First-principles data

PBEsol+DMFT run on Sr2CuO3 (distrontium cuprate) [Immm], +1.5% biaxial strain in the (100) plane finished: Sommerfeld parameter γ = 2.820 mJ/(mol K²)
r2SCAN meta-GGA run on As2 Se1 Y3 [P-3m1] finished: energy above the convex hull = 8 meV atom⁻¹, atomisation energy per atom = 5.38 eV atom⁻¹, density of states at the Fermi level = 0.24 per eV per atom, γ_bare = 3.36 mJ/(mol K²), density = 5.60 g/cm3
r2SCAN meta-GGA run on C2 Hf4 Se1 [R-3m] finished: energy above the convex hull = 51 meV atom⁻¹, atomisation energy per atom = 7.20 eV atom⁻¹, density of states at the Fermi level = 0.28 per eV per atom, γ_bare = 4.55 mJ/(mol K²), density = 11.98 g/cm3, DFT+SOC formation energy = -1.026 eV atom⁻¹
r2SCAN meta-GGA run on Ge1 O1 Se2 Sr1 [P212121] finished: isochoric heat capacity CV at T = 50 K = 43.0 J/(mol K), isochoric heat capacity CV at T = 100 K = 74.5 J/(mol K), isochoric heat capacity CV at T = 200 K = 100.0 J/(mol K), isochoric heat capacity CV at T = 298 K = 110.0 J/(mol K), isochoric heat capacity CV at T = 600 K = 120.0 J/(mol K), isochoric heat capacity CV at T = 1000 K = 123.0 J/(mol K)
r2SCAN meta-GGA run on Hf6 Ni1 Sb2 [P-62m] finished: energy above the convex hull = 0.0 meV atom⁻¹, atomisation energy per atom = 5.87 eV atom⁻¹, density of states at the Fermi level = 0.54 per eV per atom, γ_bare = 11.52 mJ/(mol K²), density = 12.36 g/cm3, DFT+SOC formation energy = -0.553 eV atom⁻¹
r2SCAN meta-GGA run on Cr1 Ru1 Ta1 V1 [F-43m] finished: energy above the convex hull = 82 meV atom⁻¹, atomisation energy per atom = 5.81 eV atom⁻¹, density of states at the Fermi level = 0.32 per eV per atom, γ_bare = 3.04 mJ/(mol K²), density = 11.4 g/cm3, DFT+SOC formation energy = -0.214 eV atom⁻¹
r2SCAN meta-GGA run on Al3BN2P2 [P-4m2] finished: wavenumber of the lowest-lying optical phonon at the Brillouin zone centre (negative if imaginary) = 184.3 cm⁻¹, average linear thermal expansion coefficient at 300 K = 3.554 ppm/K, Grüneisen parameter at 300 K = 0.766, constant-pressure heat capacity at 300 K = 135.36 J/(mol K), third-law entropy at 298.15 K = 101.44 J/(mol K)
r2SCAN+DMFT at 600 K with a fixed double counting run on Co1 Te1 Y4 [Pnma] finished: DMFT magnetic-ion character of the band-edge states (lesser of the two edge values, 0 if there is no gap or a broad band defines it) = 0.00 %, electronic heat capacity coefficient by DMFT = 13.44 mJ/(mol K²)